First-principles data

We ran r2SCAN on Ca2 Ir3 La2 Ru1 Sn4 (No. 42) and found that its formation energy is -0.64 eV per atom.

When InTe2 (I4/mcm) is calculated with r²SCAN+rVV10, the formation energy is -0.12 eV per atom.